crystal & functional & remark & scalar pressure P [GPa] \\
\hline
amorphous Si:H (24 at.% H, ρ = 2.041 g/cm³) & r2SCAN+rVV10 & a learned potential made the glass & 1.2 \\